{"compound": "V2MnBaLi2O8", "space_group": "P-3", "method": "r2SCAN+U", "remark": "the magnetic order is undecided", "net spin moment [μB per atom]": 0.00}
{"compound": "InAgP2Se6", "space_group": "P-31c", "method": "r2SCAN+rVV10", "net spin moment [μB per atom]": 0.00}
{"compound": "ScBi2O4Br", "space_group": "P4/mmm", "method": "r²SCAN", "net spin moment [μB per atom]": 0.00}
{"compound": "CoTaB", "space_group": "Pnma", "method": "PBE", "net spin moment [μB per atom]": 0.00}
{"compound": "BePtIrCr", "space_group": "P4mm", "method": "PBEsol", "net spin moment [μB per atom]": 0.00}
{"compound": "KNa2LuF6", "space_group": "P21", "method": "r²SCAN", "net spin moment [μB per atom]": 0.00}
{"compound": "Al2Pt2Ba", "space_group": "P4/nmm", "method": "PBEsol", "net spin moment [μB per atom]": 0.00}
{"compound": "rubidium hexafluoridobromate(V)", "space_group": "R-3", "method": "r²SCAN", "net spin moment [μB per atom]": 0.00}
{"compound": "Co2MnAs", "space_group": "Cmcm", "method": "r²SCAN", "net spin moment [μB per atom]": 0.00}
{"compound": "Pb3Hg", "space_group": "Pm-3m", "method": "r²SCAN", "net spin moment [μB per atom]": 0.00}
{"compound": "Ga8Rh3Y3", "space_group": "Immm", "method": "r²SCAN", "net spin moment [μB per atom]": 0.00}
{"compound": "BiLi3Se2Br2", "space_group": "P3m1", "method": "r2SCAN+D4", "net spin moment [μB per atom]": 0.00}
{"compound": "Cs2NaAlAs2", "space_group": "Ibam", "method": "r2SCAN+rVV10", "net spin moment [μB per atom]": 0.00}
{"compound": "Ti2NiN2", "space_group": "I4/mmm", "method": "r²SCAN", "net spin moment [μB per atom]": 0.00}
{"compound": "ZnAg2Br4", "space_group": "Fddd", "method": "r2SCAN+D4", "net spin moment [μB per atom]": 0.00}
{"compound": "AlCuPt", "space_group": "P6_3/mmc", "method": "r²SCAN", "net spin moment [μB per atom]": 0.00}
{"compound": "NbCsS2", "space_group": "P6_3/mmc", "method": "r²SCAN", "net spin moment [μB per atom]": 0.00}
{"compound": "Ti2B2C", "space_group": "R-3m", "method": "PBEsol", "net spin moment [μB per atom]": 0.00}
{"compound": "Al8Au4Sm", "space_group": "I4/mmm", "method": "r²SCAN", "remark": "4f moments left out", "net spin moment [μB per atom]": 0.00}
{"compound": "tetragonal potassium metaniobate", "method": "r2SCANh", "net spin moment [μB per atom]": 0.00}
{"compound": "EuBe3Al2O7", "space_group": "P1", "method": "r²SCAN", "net spin moment [μB per atom]": 0.54}
{"compound": "TiMnCd2O6", "space_group": "R3", "method": "PBE", "net spin moment [μB per atom]": 0.00}
{"compound": "GaZrCl", "space_group": "P4/nmm", "method": "r2SCAN+rVV10", "net spin moment [μB per atom]": 0.00}
{"compound": "LiPHF5", "space_group": "P1", "method": "r²SCAN", "net spin moment [μB per atom]": 0.00}
{"compound": "Al3Mo4Sc2B6", "space_group": "R-3m", "method": "PBE", "net spin moment [μB per atom]": 0.00}
{"compound": "Sc5Lu7O18", "space_group": "P2_1/c", "method": "HSE06", "net spin moment [μB per atom]": 0.00}
{"compound": "NaPdPS4", "space_group": "I4/mcm", "method": "r2SCAN+rVV10", "net spin moment [μB per atom]": 0.00}
{"compound": "MnFe3Ni3Co", "space_group": "Amm2", "system": "1 + 1 superlattice", "method": "LDA", "net spin moment [μB per atom]": 1.85}
{"compound": "Nb2TaN5", "space_group": "Cmcm", "method": "r²SCAN", "net spin moment [μB per atom]": 0.00}
{"compound": "Sr2ICl3", "space_group": "Pn-3m", "method": "r2SCAN+rVV10", "net spin moment [μB per atom]": 0.00}
{"compound": "RuAgCu2", "space_group": "I-4m2", "method": "PBEsol", "net spin moment [μB per atom]": 0.20}
{"compound": "Pd3Th3Sb4", "space_group": "I-43d", "method": "PBE", "net spin moment [μB per atom]": 0.00}